Tl3AsSe3 (space group R3m)
functional: GGA-PBEsol
volume of the unit cell (hexagonal axes): 584.1 Å³
number of atoms in the cell: 21